DFT results

According to r²SCAN shifted to the HSE06 gap, CsLiZrS3 (Cmcm, #63) has a refractive index extrapolated to infinite wavelength of 2.38, an electronic part of the relative permittivity (εel) of 5.68, an optical constant n at 589 nm of 2.64, a static electronic birefringence of 0.252, a birefringence Δn at 589 nm of 0.444 and a lowest photon energy with direct absorption coefficient α_dir ≥ 1 μm⁻¹ of 2.47 eV.
At the r²SCAN shifted to the HSE06 gap level, tetragonal arsenic anhydride shows a refractive index extrapolated to infinite wavelength of 1.81, an electronic part of the relative permittivity (εel) of 3.26, an optical constant n at 589 nm of 1.83, a static electronic birefringence of 0.013, a birefringence Δn at 589 nm of 0.011 and a Vd of 42.
At the r²SCAN shifted to the HSE06 gap level, K2HI2O6Cl (Pca21, #29) shows a refractive index extrapolated to infinite wavelength of 1.85, an electronic part of the relative permittivity (εel) of 3.43, an optical constant n at 589 nm of 1.90, a static electronic birefringence of 0.141, a birefringence Δn at 589 nm of 0.169 and a Vd of 22. Experimentally, K2HI2O6Cl (phase not stated) has a refractive index of 1.82 (at 1064 nm, greatest principal value).
At the r²SCAN+U shifted to the HSE06 gap level, CuNiF4 (Cmmm, #65) shows a refractive index extrapolated to infinite wavelength of 1.56, an electronic part of the relative permittivity (εel) of 2.42, an optical constant n at 589 nm of 1.57, a static electronic birefringence of 0.032, a birefringence Δn at 589 nm of 0.034 and a Vd of 45.
At the r²SCAN+rVV10 shifted to the HSE06 gap level, W2MoTe2Se4 (P-6m2, #187) shows a refractive index extrapolated to infinite wavelength of 3.59, an electronic part of the relative permittivity (εel) of 12.9, an optical constant n at 589 nm of 4.00, a static electronic birefringence of 0.777, a birefringence Δn at 589 nm of 0.829 and a lowest photon energy with direct absorption coefficient α_dir ≥ 1 μm⁻¹ of 1.64 eV.
At the r²SCAN+rVV10 shifted to the HSE06 gap level, Cs2CuBr7 (I4/mmm, #139) shows a refractive index extrapolated to infinite wavelength of 2.75, an electronic part of the relative permittivity (εel) of 7.57, a static electronic birefringence of 0.371, a birefringence Δn at 589 nm of 2.018 and a lowest photon energy with direct absorption coefficient α_dir ≥ 1 μm⁻¹ of 1.17 eV.
According to r²SCAN+rVV10 shifted to the HSE06 gap, K3Y3HfSe8 (R-3m) has a refractive index extrapolated to infinite wavelength of 2.33, an electronic part of the relative permittivity (εel) of 5.41, an optical constant n at 589 nm of 2.51, a static electronic birefringence of 0.175, a birefringence Δn at 589 nm of 0.261 and a lowest photon energy with direct absorption coefficient α_dir ≥ 1 μm⁻¹ of 2.74 eV.
At the r²SCAN+rVV10 shifted to the HSE06 gap level, KCaRhCl6 (P-31c, #163) shows a refractive index extrapolated to infinite wavelength of 1.78, an electronic part of the relative permittivity (εel) of 3.17, an optical constant n at 589 nm of 1.82, a static electronic birefringence of 0.015, a birefringence Δn at 589 nm of 0.017 and a Vd of 24.
At the r²SCAN+rVV10 shifted to the HSE06 gap level, Ag2HgSeCl2 (Cmc21) shows a refractive index extrapolated to infinite wavelength of 2.30, an electronic part of the relative permittivity (εel) of 5.29, an optical constant n at 589 nm of 2.44, a static electronic birefringence of 0.101, a birefringence Δn at 589 nm of 0.125 and a lowest photon energy with direct absorption coefficient α_dir ≥ 1 μm⁻¹ of 2.67 eV.
According to r²SCAN shifted to the HSE06 gap + spin-orbit coupling, Rb2KIrF6 (C2/m, #12) has a refractive index extrapolated to infinite wavelength of 1.50, an electronic part of the relative permittivity (εel) of 2.26, an optical constant n at 589 nm of 1.51, a static electronic birefringence of 0.003, a birefringence Δn at 589 nm of 0.003 and a Vd of 80.
At the r²SCAN shifted to the HSE06 gap level, LaTaO3(TeO3) (P-1, #2) shows a refractive index extrapolated to infinite wavelength of 2.06, an electronic part of the relative permittivity (εel) of 4.24, an optical constant n at 589 nm of 2.11, a static electronic birefringence of 0.059, a birefringence Δn at 589 nm of 0.066 and a Vd of 33.
According to r²SCAN+rVV10 shifted to the HSE06 gap, CuHgPaTe3 (P21/m, #11) has a refractive index extrapolated to infinite wavelength of 3.47, an electronic part of the relative permittivity (εel) of 12.0, an optical constant n at 589 nm of 3.67, a static electronic birefringence of 0.427, a birefringence Δn at 589 nm of 0.280 and a lowest photon energy with direct absorption coefficient α_dir ≥ 1 μm⁻¹ of 0.93 eV.